First-principles data

Calculations on MnHg2Cl6 in C2/m with r2SCAN+U+rVV10 yield a magnetization M of 0.00 μ_B/atom. Calculations on Zn4AgPd in Cmmm with DFT (r2SCAN) yield a width of the hyperbolic frequency range of 0.00 eV and a mean ε2 over 800–2500 nm (interband only, no Drude term) of 20.